Calculated properties

We ran r2SCAN+rVV10 on the Ta₂C(011̄1)/ZnSe(110) interface and found that its shortest interatomic distance across the interface is 2.01 Å and its interface dipole Δ is 0.619 eV.

We ran r2SCAN+rVV10 on P21/m HfTe3(001) on Pnnm In4Se3(010) and found that its shortest interatomic distance across the interface is 3.68 Å and its interface dipole Δ is -0.112 eV.

When P-6m2 MoC(11-20) on P-1 HfZrO4(101) [baddeleyite (-101)], fit 2 is calculated with r2SCAN+rVV10, the shortest interatomic distance across the interface is 1.96 Å and the interface dipole Δ is -0.0107 eV.

When the Ti₃Al(101̄0)/monoclinic Al₂O₃(100) interface is calculated with r2SCAN+rVV10, the shortest interatomic distance across the interface is 2.07 Å and the interface dipole Δ is 0.268 eV.